Simulation summary

compound; symmetry; theory; remark; result
MgAgZn₂; I4/mmm; PET-MAD-S 1.6 (machine-learned potential); -; "volume of the unit cell (Z = 2) 127.7 Å³; volume per atom 15.96 Å³"
TaWGe; P3m1; LAK; -; volume of the unit cell (3 atoms) 53.44 Å³
CdPb₂Se₃; P-3m1; HISS+SOC; -; unit cell volume (6 atoms) 160.5 Å³
MgSc₂O₄; I4/mmm; PBEsol; -; "cell volume V 150.4 Å³; number of atoms in the cell 14"
NiCoCl4; P2/m; r2SCAN+U+rVV10; -; cell volume V (6 atoms) 122.6 Å³
CaAgF₅; P-1; r2SCAN; -; "unit cell volume 199.5 Å³; number of formula units Z 2"
SrHfO3; R-3c; LDA; -; "unit cell volume (hexagonal axes) 394.1 Å³; number of atoms in the cell 30"
Np2O4F; C2/m; r2SCAN+U; -; "conventional cell volume 190.4 Å³; number of atoms in the cell 14"
La₂Al₃Sn; Pmm2; PBEsol; -; "cell volume (Z = 1) 151.3 Å³; volume per atom 25.21 Å³"
Ta₂NbC₃; P-3m1; PET-MAD-S 1.6 (machine-learned potential); -; "unit cell volume (Z = 1) 67.07 Å³; volume per atom 11.18 Å³"
ScPt₂Ga; P4/mmm; SCAN; -; "volume of the conventional unit cell 63.43 Å³; number of formula units Z 1; volume per atom 15.86 Å³"
PbSi₇; R3; PET-OMAD-S (machine-learned potential); -; unit cell volume (hexagonal axes, 24 atoms) 470.2 Å³
SrBe2P2; I4/mmm; HSE06; -; "volume of the unit cell 167.1 Å³; number of atoms in the cell 10; volume per atom 16.71 Å³"
Ba₂ScTiO₆; Fm-3m; OFR2; -; "unit-cell volume 537.5 Å³; number of atoms in the cell 40"
Ni₅Cr₂O₈; Immm; r2SCAN+U; -; "cell volume V 288.0 Å³; number of formula units Z 2"
Ga₂AlAs₃; I-4m2; GFN1-xTB (tight binding); -; "unit cell volume 278.6 Å³; number of formula units Z 2; volume per atom 23.22 Å³"
LaLu₇Si₈O₂₈; P1; r2SCAN; -; cell volume (Z = 1) 525.2 Å³
Ca₄Ag₂BiSbS₈; C2/m; PBEsol; -; "volume of the unit cell 700.6 Å³; number of formula units Z 2"
Fr₂ZnCdSb₂; Amm2; r2SCAN; -; "unit cell volume 481.7 Å³; number of formula units Z 2"
rock-salt BaS; Fm-3m; PBE+D3(BJ); -; "unit cell volume 259.3 Å³; number of atoms in the cell 8"
MgSnO₃; R3c; HSE06; -; volume of the conventional unit cell (hexagonal axes, 30 atoms) 332.1 Å³
K₃Ba₂CeO₆; C2/m; r2SCAN; -; unit-cell volume (Z = 2) 468.2 Å³
Mg₃TeO₆; R3; r2SCAN+rVV10; -; unit-cell volume (hexagonal axes, 30 atoms) 315.0 Å³
ordered In₀.₅Ga₀.₅Se; P4/mmm; PBEsol; -; volume of the conventional unit cell (4 atoms) 89.37 Å³
RuPdZnGa; Pmmm; r2SCAN; -; unit cell volume (4 atoms) 54.75 Å³
YScHf₂Ag₂; P-1; PBEsol; -; unit cell volume (12 atoms) 254.0 Å³
BeZnGe₂As₄; Pc; r2SCAN; -; "conventional cell volume (Z = 4) 676.8 Å³; volume per atom 21.15 Å³"
ordered InP₀.₅As₀.₅; I-42d; PBE; -; "cell volume 447.8 Å³; number of atoms in the cell 16"
ordered NiCuAl₁.₅In₀.₅; I4mm; SevenNet-0 (machine-learned potential); doubtful: it relaxed to a cell whose proportions differ from the given one's by over 8%; "conventional cell volume 220.6 Å³; number of atoms in the cell 16"
ordered HgSe₀.₆₂₅Te₀.₃₇₅; P3m1; PET-OMAD-S (machine-learned potential); -; unit cell volume (16 atoms) 495.6 Å³
A15 Ta3Si; Pm-3n; PBEsol; -; volume of the conventional unit cell (8 atoms) 130.3 Å³
In₂GaAlNP₃; Cm; PET-OMAD-S (machine-learned potential); -; "cell volume 323.0 Å³; number of formula units Z 2; volume per atom 20.19 Å³"